Simulation summary

formula, space group, theory, remark, result
Cl3 Cs1 K2, "P-3m1, #164", DFT (r2SCAN), -, unit-cell volume (6 atoms) 208.3 Å³; volume per atom 34.72 Å³
NaBaTiBiO6, F-43m, hybrid DFT (HSE06), -, unit-cell volume (Z = 4) 523.7 Å³
Au3 V1, "P4/nmm, #129", DFT-PBEsol, -, unit-cell volume 128.8 Å³; number of formula units Z 2; volume per atom 16.10 Å³
M'-YTaO4, P2/c, DFT-PBEsol, -, unit-cell volume (Z = 2) 145.1 Å³; volume per atom 12.09 Å³
Al7 Na9 O14, "P-3m1, #164", DFT (r2SCAN), -, unit-cell volume (30 atoms) 311.4 Å³
Ag1 Al1 S4 Sn1, "I-4, #82", DFT (r2SCAN), -, unit-cell volume (Z = 2) 338.4 Å³
In3 S4, "C2/m, #12", OFR2, -, unit-cell volume (14 atoms) 318.2 Å³; volume per atom 22.73 Å³
Br3 Cs1 I3 Rb1 Sn1, "C2, #5", DFT-PBEsol, -, unit-cell volume 697.9 Å³; number of formula units Z 2; volume per atom 38.77 Å³
rubidium perchlorate, "I41/amd, #141", DFT (r2SCAN), -, unit-cell volume 392.2 Å³; number of formula units Z 4
O48 Sc7 Tc1 W12, "P1, #1", DFT (r2SCAN), -, unit-cell volume 1241 Å³; number of atoms in the cell 68
B1 Ti1 Zr1, "Cm, #8", optB88-vdW, -, unit-cell volume 180.2 Å³; number of formula units Z 4; volume per atom 15.02 Å³
Bi1 C2 Th2, "C2/c, #15", DFT (r2SCAN), -, unit-cell volume 454.6 Å³; number of atoms in the cell 20
As2 O6 Ra1, "P-31m, #162", DFT-PBEsol, -, unit-cell volume (9 atoms) 126.0 Å³; volume per atom 14.00 Å³
Cu1 La2 Ni1 Sb4, "P-4m2, #115", DFT-PBEsol, -, unit-cell volume (8 atoms) 190.2 Å³
Mn2 P2 Sr1, "P-3m1, #164", r2SCAN+rVV10, -, unit-cell volume (Z = 1) 104.3 Å³
Cu4 P2 Sr1, "R-3m, #166", hybrid DFT (HSE06), -, "unit-cell volume (hexagonal axes, 21 atoms) 335.2 Å³; volume per atom 15.96 Å³"
V3 W5, "Im-3m, #229", PET-MAD-S 1.6 (machine-learned potential), -, unit-cell volume 239.8 Å³; number of formula units Z 2
Al3 Sc2 Zn1, "P63/mmc, #194", DFT (r2SCAN), -, unit-cell volume (Z = 2) 211.0 Å³
Au1 Cu1 Sn8, "C222, #21", DFT (r2SCAN), -, unit-cell volume 494.6 Å³; number of formula units Z 2
Be2 C2 Si1, "P-4m2, #115", DFT (r2SCAN), -, unit-cell volume (Z = 1) 40.55 Å³
Mn1 Si2 Ti1, "Immm, #71", DFT (r2SCAN), -, unit-cell volume (Z = 12) 627.8 Å³
3R-LaCuO2, -, MACE-MPA-0 (machine-learned potential), -, "unit-cell volume (hexagonal axes, 12 atoms) 221.1 Å³; volume per atom 18.42 Å³"
Co1 Mn2 Ni3, "P3m1, #156", DFT-PBEsol, -, unit-cell volume (6 atoms) 62.08 Å³
Ca2CuIn, Cmcm, DFT (r2SCAN), -, unit-cell volume (Z = 4) 426.7 Å³
potassium tetrafluorocuprate(II), "I4/mmm, #139", DFT-PBEsol, not the ground state, unit-cell volume 210.4 Å³; number of formula units Z 2
Ag2 Sr1 Zn9, "R-3m, #166", DFT (r2SCAN), -, "unit-cell volume (hexagonal axes, 36 atoms) 589.3 Å³; volume per atom 16.37 Å³"
low-pressure magnesium boron nitride, -, PET-OMat-S (machine-learned potential), -, unit-cell volume (14 atoms) 177.4 Å³
Co1 F12 K4 Ni3, "Im-3m, #229", PBE+U, -, unit-cell volume 542.8 Å³; number of atoms in the cell 40
Sb1 Sc5 Se5, "C2/m, #12", DFT (r2SCAN), -, unit-cell volume (Z = 2) 505.6 Å³
IrRhZnAl, F-43m, DFT (r2SCAN), -, unit-cell volume 213.3 Å³; number of formula units Z 4
Mg5 O4 Te1, "P-421m, #113", DFT (r2SCAN), -, unit-cell volume 325.8 Å³; number of formula units Z 2
Cd3 Pb1 Se2 Te2, "Cm, #8", OFR2, -, unit-cell volume (Z = 2) 510.9 Å³